DFT results

CoRuF5 in C2/c; r2SCAN+U; electron effective mass for density of states calculations 20 mₑ; conduction-band effective DOS at 300 K 2.3e+21 per cm³; energy difference from the first conduction band to the next with the same spin 0.00 eV; m_h 7.8 mₑ; hole DOS mass m_dh 18 mₑ; N_v at 300 K 1.9e+21 per cm³
AlSiPS in P3m1; r2SCAN+rVV10; electron effective mass for density of states calculations 1.4 mₑ; conduction-band effective DOS at 300 K 4e+19 per cm³; E_CB2 − E_CB1 0.41 eV; m_h 0.58 mₑ; hole DOS mass m_dh 1.7 mₑ; N_v at 300 K 5.5e+19 per cm³
Li3AgU2Te6 in C2/m; r2SCAN+rVV10; electron effective mass for density of states calculations 4.5 mₑ; conduction-band effective DOS at 300 K 2.4e+20 per cm³; energy difference from the first conduction band to the next with the same spin 0.00 eV; m_h 4.4 mₑ; hole DOS mass m_dh 6.1 mₑ; N_v at 300 K 3.8e+20 per cm³
CuPuH2Cl8 in P-1; r2SCAN+rVV10; electron effective mass for density of states calculations 5.5 mₑ; conduction-band effective DOS at 300 K 3.3e+20 per cm³; energy difference from the first conduction band to the next with the same spin 0.01 eV; exchange splitting between the conduction band minima of the two spin channels 1.19 eV; m_h 4.6 mₑ; hole DOS mass m_dh 4.5 mₑ
Cs2CaTa6Cl18 in R-3; r2SCAN meta-GGA; electron effective mass for density of states calculations 16 mₑ; conduction-band effective DOS at 300 K 1.7e+21 per cm³; E_CB2 − E_CB1 0.00 eV; m_h 8.6 mₑ; hole DOS mass m_dh 5.4 mₑ; N_v at 300 K 3.2e+20 per cm³
Tl2AgICl4 in P2/m; r2SCAN+rVV10; electron effective mass for density of states calculations 1.5 mₑ; conduction-band effective DOS at 300 K 4.5e+19 per cm³; E_CB2 − E_CB1 1.99 eV; m_h 1.8 mₑ; hole DOS mass m_dh 3.8 mₑ; N_v at 300 K 1.8e+20 per cm³
Na5Co3F14 in P21/c; r2SCAN+U; electron effective mass for density of states calculations 23 mₑ; conduction-band effective DOS at 300 K 2.8e+21 per cm³; energy difference from the first conduction band to the next with the same spin 0.00 eV; exchange splitting between the conduction band minima of the two spin channels 0.13 eV; m_h 27 mₑ; hole DOS mass m_dh 11 mₑ
Li2HgNiF6 in P21/c; r2SCAN+U; electron effective mass for density of states calculations 0.70 mₑ; conduction-band effective DOS at 300 K 1.5e+19 per cm³; energy difference from the first conduction band to the next with the same spin 1.02 eV; m_h 2.7 mₑ; hole DOS mass m_dh 3.5 mₑ; N_v at 300 K 1.7e+20 per cm³
Rb2LiCl3 in Cmcm; r2SCAN+rVV10; electron effective mass for density of states calculations 0.44 mₑ; conduction-band effective DOS at 300 K 7.2e+18 per cm³; E_CB2 − E_CB1 0.95 eV; m_h 2.2 mₑ; hole DOS mass m_dh 9.4 mₑ; N_v at 300 K 7.3e+20 per cm³
MnGaAlSe4 in I-4; r2SCAN+rVV10; electron effective mass for density of states calculations 0.99 mₑ; conduction-band effective DOS at 300 K 2.5e+19 per cm³; energy difference from the first conduction band to the next with the same spin 0.27 eV; m_h 2.2 mₑ; hole DOS mass m_dh 3.5 mₑ; N_v at 300 K 1.6e+20 per cm³
Li3CrF6 in Pna21; HSE06 hybrid DFT; electron effective mass for density of states calculations 29 mₑ; conduction-band effective DOS at 300 K 4e+21 per cm³; m_h 27 mₑ; m_h* in the lightest direction 17 mₑ; hole DOS mass m_dh 19 mₑ; N_v at 300 K 2e+21 per cm³
Cs3LuSb2O6 in P-3m1; r2SCAN meta-GGA; electron effective mass for density of states calculations 2.3 mₑ; conduction-band effective DOS at 300 K 9e+19 per cm³; E_CB2 − E_CB1 0.00 eV; m_h 1.2 mₑ; hole DOS mass m_dh 1.1 mₑ; N_v at 300 K 2.9e+19 per cm³